[r2SCAN with spin–orbit coupling] NaPTeO5 (P-1), mobile holes (h⁺): (S²σ/τ)_max at room temperature = 12 ×10¹⁰ W/(m K² s), (S²σ/τ)_max at T = 600 K = 19 ×10¹⁰ W/(m K² s), (S²σ/τ)_max at T = 900 K = 22 ×10¹⁰ W/(m K² s)
[r2SCAN with spin–orbit coupling] BaTiAs2O8 (C2/m), mobile holes (h⁺): (S²σ/τ)_max at room temperature = 17 ×10¹⁰ W/(m K² s), (S²σ/τ)_max at T = 600 K = 30 ×10¹⁰ W/(m K² s), (S²σ/τ)_max at T = 900 K = 36 ×10¹⁰ W/(m K² s)